DFT results

## orthorhombic CuAg3V4O12 [Immm], -3% biaxial strain in the (001) plane
GGA-PBEsol results
longest Cu–X distance (X = first-shell neighbor): 1.961 Å
out-of-plane strain normal to (001): 3.196 %